DFT results

Crystal, Symmetry, Functional, Result
Bi2Ti2O7, P41212, r2SCAN, magnetic moment 0.0 μB/atom
C10H8AgCuN5O8, P-1, r²SCAN+rVV10, ⟨V_Bader⟩(Ag) 21.8 Å3; ⟨V_Bader⟩(Cu) 9.4 Å3; ⟨V_Bader⟩(C) 8.3 Å3; ⟨V_Bader⟩(O) 15.9 Å3; ⟨V_Bader⟩(N) 11.5 Å3; ⟨V_Bader⟩(H) 4.3 Å3